[r2SCAN+U] hexagonal CoBe4CuO6 (P6_3/mmc): total magnetic moment = 0.00 μB/formula unit
[OFR2] tetragonal TlPt6Cr (P4/mmm) (remark: another spin order may be lower): net magnetic moment = 2.57 μB per formula unit
[DFT-LDA] cubic SnCoIrMn (F-43m): net magnetic moment = 5.01 μB per formula unit
[hybrid DFT (HSE06)] monoclinic PtCu2Y2Ba3O10 (C2/m): net moment per formula unit = 0.00 μB
[DFT (r2SCAN)] monoclinic Sn7Al3 (C2/m): net moment = 0.00 μB per formula unit
[DFT (r2SCAN)] LiNi4O5 (I4/m): net magnetic moment per formula unit = 0.00 μB
[hybrid DFT (HSE06)] orthorhombic TiMnAgSe4 (Imma): net moment = 0.00 μB per formula unit
[DFT (r2SCAN)] orthorhombic Rh5Ge3 (Pbam): total magnetic moment = 0.00 μB per formula unit
[DFT (r2SCAN)] orthorhombic Ti3LaCa2N6 (Pmmn): total spin moment = 0.00 μB per formula unit
[DFT (r2SCAN)] cubic Pt24Mn7Th (Pm-3m): net moment = 32.82 μB/formula unit
[optB86b-vdW] tetragonal Ag2Gd (I4/mmm) (remark: in its own antiferromagnetic order): total spin moment per formula unit = 0.00 μB
[r2SCAN+rVV10] Bi2Se2S (Pnma): magnetic moment per formula unit = 0.00 μB
[DFT (r2SCAN)] γ′-trinickel aluminide: net moment per formula unit = 0.90 μB
[DFT (r2SCAN)] rhombohedral Sc2Si (R-3) (remark: the magnetic order is undecided): net magnetic moment = 0.26 μB per formula unit
[r2SCAN+U] triclinic Fe2Co3F15 (P1): net moment = 0.00 μB per formula unit
[r2SCAN+rVV10] monoclinic GdCBr (C2/m): magnetic moment per formula unit = 0.00 μB
[r2SCAN+U] Li3Zn14Ni13Si2O32 (C2/m): total magnetic moment per formula unit = 0.00 μB
[DFT-LDA] tetragonal InAg6V (P4/mmm) (remark: not the ground state): net moment per formula unit = 2.94 μB
[HSEsol] Mg2ZnP2 (P3m1): magnetic moment = 0.00 μB per formula unit
[DFT (r2SCAN)] cubic NiLi2Ge (F-43m): magnetic moment per formula unit = 0.00 μB
[DFT (PBE)] cubic LiNaSiF6 (F-43m): magnetic moment per formula unit = 0.00 μB
[DFT (r2SCAN)] Mg5HfPd4 (P4/mmm): total magnetic moment = 0.00 μB per formula unit
[r2SCAN+U] Ag2MnF4 (I4/mmm): magnetic moment = 0.00 μB/formula unit
[r2SCAN0] orthorhombic Al9Si2O19B (Pmn2_1): magnetic moment = 0.00 μB per formula unit